Computed values

At the the bands' velocities (r²SCAN, with PBEsol's spin-orbit correction) level, PtNiCoSi6 [Imm2, no. 44] (spin-orbit: if heavy) shows a plasma frequency (r2SCAN, with any SOC correction) of 4.67 eV.
According to the bands' velocities (r²SCAN, with PBEsol's spin-orbit correction), SrLa<sub>4</sub>Te<sub>5</sub> [I4/mmm, no. 139] has a plasma frequency (r2SCAN, with any SOC correction) of 4.01 eV.